Compound  Symmetry  Case  Method  Remark  Result
CaGeSeO6  P312, trigonal  -  r²SCAN  -  maximum phonon wavenumber 769 1/cm; frequency of the highest longitudinal optical (LO) mode at the Γ point 769 1/cm; average phonon wavenumber 427 1/cm; Debye temperature θD from the average phonon frequency 819 K; widest gap in the phonon density of states 36 1/cm; ZPE 79.4 meV/atom
HfNbAl2  P4/mmm, tetragonal  -  r²SCAN  -  n(Hf 5d) per atom summed over filled states 3.2; band center ε_5d − EF of occupied Hf states -2.15 eV; n(Nb 4d) per atom summed over filled states 4.4; band center ε_4d − EF of occupied Nb states -2.01 eV; n(Al 3p) per atom summed over filled states 2.2; band center ε_3p − EF of occupied Al states -3.13 eV
ordered Cs0.5Rb0.5Sc3Hf2N6  P2/m, monoclinic  -  r²SCAN  -  calculated band gap Eg 0.98 eV
PdPt7Te12  Pm, monoclinic  -  GGA-PBEsol  -  formation energy from the elements -0.39 eV/atom
Ce3Ni2B2N3  I4/mmm  -  r²SCAN  -  imaginary part of the dielectric constant due to interband transitions at 3 eV 9.3; imaginary part of the dielectric constant due to interband transitions at 5 eV 5.6
InSbTe2  R3m, rhombohedral  conduction electrons  HSE06 with spin–orbit coupling  -  thermoelectric power at 900 K and a carrier density of 1e+20 cm⁻³ -91 uV/K; thermoelectric power at 900 K and a carrier density of 1e+21 cm⁻³ -105 uV/K
Cs2SnF2Br4  C2/m, monoclinic  -  HSE06+BSE  -  binding energy of the first direct exciton 1.684 eV; first bright exciton energy EX 2.607 eV
KY3F10  Fm-3m  -  r²SCAN  -  Fröhlich α (electrons) 5.80; Frohlich coupling strength for holes 16.1; average longitudinal optical (LO) phonon energy 49 meV
Ba2GdBiO6  C2/m, monoclinic  -  r²SCAN  -  principal component of the electric field gradient at the barium site -4.69 ×10²¹ V/m²; asymmetry parameter of the electric field gradient at Ba 0.59; modulus of the barium nuclear quadrupole coupling e²Qq/h 26.8 MHz; Ba NQR frequency ν_NQR (highest line) 14.2 MHz; principal component of the electric field gradient at the gadolinium site -2.23 ×10²¹ V/m²; asymmetry parameter of the electric field gradient at Gd 0.84
Pd3Ag2AuO6  P2/m, monoclinic  -  GGA-PBEsol  -  D(E) averaged from about 0.4 eV below to about 0.4 eV above EF 0.356 states/eV per atom
In0.3125Al0.1875Ga0.5P/Ge heterojunction on a (110) Ge substrate  -  -  HSE06 with spin–orbit coupling  this method failed a lab check: barrier for electrons  CBO (second layer relative to the first layer) -0.367 eV
TlW2O6F (001)  C2, monoclinic  -  r2SCAN+rVV10  -  VBM depth below vacuum 6.57 eV